compound	space group	theory	result
AgCuAl2	Cmme	LDA	cell volume V 228.3 Å³; number of atoms in the cell 16
Ag16Cu8NiO4(PO4)7	P1	r²SCAN	cell volume V 814.1 Å³; number of formula units Z 1
Mg(OH)2·H2O	P1	r²SCAN+D3	cell volume V 120.2 Å³; number of atoms in the cell 16
Ta2RuN3	P-6	optB88-vdW	cell volume V (6 atoms) 69.02 Å³
SiGe5N8	Pm	r²SCAN	cell volume V 168.2 Å³; number of formula units Z 1; volume per atom 12.02 Å³
Si2SeS3	Cccm	r²SCAN+rVV10	cell volume V 1209 Å³; number of formula units Z 8
α-cesium chloride	-	r²SCAN	cell volume V 70.94 Å³; number of atoms in the cell 2
PtPd4Cu4	I4/mmm	GGA-PBEsol	cell volume V 239.6 Å³; number of formula units Z 2
Mn2CuAgIn8	P422	MACE-MPA-0 (machine-learned potential)	cell volume V 258.0 Å³; number of atoms in the cell 12
Ba2TiSiN4	Pca21	r²SCAN	cell volume V (Z = 8) 1015 Å³; volume per atom 15.86 Å³
zinc-blende GaP	F-43m	GGA-PBEsol	cell volume V 160.5 Å³; number of formula units Z 4; volume per atom 20.07 Å³
RbK3Na2P2	P3m1	LDA	cell volume V (8 atoms) 229.9 Å³; volume per atom 28.74 Å³
ordered In0.5Al0.5Sb	P-4m2	r²SCAN	cell volume V 257.6 Å³; number of atoms in the cell 8
BaPbCu2F8	I422	r²SCAN+U	cell volume V 371.8 Å³; number of atoms in the cell 24
Sc3SiSe2	Immm	HSE	cell volume V (Z = 2) 243.9 Å³; volume per atom 20.32 Å³
iron trialuminide	P4/mmm	r²SCAN	cell volume V 54.44 Å³; number of formula units Z 1
NaPt2S3	R-3m	r²SCAN+rVV10	cell volume V (hexagonal axes) 722.9 Å³; number of atoms in the cell 36; volume per atom 20.08 Å³
Sr2MgBiO6	Fm-3m	LDA	cell volume V (40 atoms) 529.4 Å³; volume per atom 13.24 Å³
InGa2As3	Cmc21	SevenNet-l3i5 (machine-learned potential)	cell volume V 616.5 Å³; number of atoms in the cell 24
CdZnSeTe	R3m	SevenNet-0 (machine-learned potential)	cell volume V (hexagonal axes, 12 atoms) 356.1 Å³; volume per atom 29.68 Å³
IrRh2Al3	P4/mmm	AM05+SOC	cell volume V (6 atoms) 79.03 Å³
ZrTa4W3C8	R3m	GGA-PBEsol	cell volume V (hexagonal axes) 522.7 Å³; number of atoms in the cell 48
BaSiTe3	C2/m	PET-OMat-S (machine-learned potential)	cell volume V (20 atoms) 754.6 Å³
CdCu7O8	P3m1	r²SCAN	cell volume V 187.7 Å³; number of formula units Z 1; volume per atom 11.73 Å³
NiIr2O6	P321	r²SCAN	cell volume V 268.4 Å³; number of formula units Z 3; volume per atom 9.940 Å³
Ti4InBiN2	P-6m2	r²SCAN	cell volume V (Z = 1) 120.0 Å³
SrPbLa2Ni2Ru2O12	P-1	r²SCAN	cell volume V (Z = 2) 486.0 Å³; volume per atom 12.15 Å³
Ca2AlVO6	C2/m	r²SCAN	cell volume V (20 atoms) 205.2 Å³
Fe3B2	P4/mbm	r²SCAN	cell volume V 88.20 Å³; number of formula units Z 2; volume per atom 8.820 Å³
LuHfSbO6	P2/c	r²SCANh	cell volume V 421.2 Å³; number of atoms in the cell 36
Cs2Ca2PAs	P4mm	MACE-MPA-0 (machine-learned potential)	cell volume V 210.9 Å³; number of formula units Z 1
TiSiO4	Cmmm	r²SCAN	cell volume V 109.4 Å³; number of formula units Z 2